Calculated properties

With PET-OMAD-S (machine-learned potential), we obtain for Mg8TeS3Se4 (R-3m) a unit cell volume (hexagonal axes) of 954.4 Å³ and a number of atoms in the cell of 48. Calculations on ZrRh$_5$ (No. 65) with DFT-PBEsol yield a unit cell volume (Z = 2) of 173.9 Å³. Calculations on Cs$_2$PtC$_2$ (No. 164) with AM05 yield a unit cell volume (5 atoms) of 145.3 Å³ and a volume per atom of 29.07 Å³. Calculations on triclinic HfSnTe4 (hafnium tin telluride) (P-1) with rVV10 (remark: doubtful: it relaxed to a cell whose proportions differ from the given one's by over 8%) yield a unit cell volume of 200.8 Å³ and a number of atoms in the cell of 6. Calculations on wurtzite CdTe (P63mc) with PET-OMat-S (machine-learned potential) yield a unit cell volume of 145.5 Å³ and a number of formula units Z of 2. With MS-PBEl, we obtain for BaMgAuAg (No. 160) a unit cell volume (hexagonal axes, Z = 3) of 337.0 Å³. Calculations on Pd$_4$GeSi$_3$ (No. 6) with SevenNet-l3i5 (machine-learned potential) yield a unit cell volume of 124.3 Å³ and a number of formula units Z of 1. Calculations on LiMn$_2$P$_2$ (No. 139) with DFT-PBEsol yield a unit cell volume of 129.4 Å³, a number of atoms in the cell of 10 and a volume per atom of 12.94 Å³. With PET-OMat-S (machine-learned potential), we obtain for PtNiGeSi (No. 31) a unit cell volume (8 atoms) of 116.6 Å³. With DFT-PBEsol, we obtain for RuMn$_3$Se$_8$ (No. 148) a unit cell volume (hexagonal axes, Z = 3) of 593.4 Å³. With DFT-PBE, we obtain for LiNbO3-type PbNiO$_3$ a unit cell volume (hexagonal axes) of 357.9 Å³ and a number of atoms in the cell of 30. With HISS, we obtain for Heusler MgPd$_2$In a unit cell volume of 265.9 Å³, a number of formula units Z of 4 and a volume per atom of 16.62 Å³. With DFT-PBEsol, we obtain for Pb$_4$Te$_3$S (No. 221) a unit cell volume of 252.5 Å³, a number of formula units Z of 1 and a volume per atom of 31.57 Å³. Calculations on Ru$_2$VO$_6$ (No. 65) with DFT-PBEsol yield a unit cell volume (36 atoms) of 361.1 Å³. Calculations on Rb$_2$MgMnH$_6$ (No. 164) with DFT-r2SCAN yield a unit cell volume of 154.7 Å³, a number of formula units Z of 1 and a volume per atom of 15.47 Å³. Calculations on ordered InSb$_{0.75}$P$_{0.25}$ (No. 215) with MACE-MPA-0 (machine-learned potential) yield a unit cell volume (8 atoms) of 268.3 Å³.